Calculated properties

[SCAN] CaCuAs [P4/nmm] (remark: doubtful: it includes the strain energy of another functional's geometry): total energy with respect to the P63/mmc structure = 89.84 meV per atom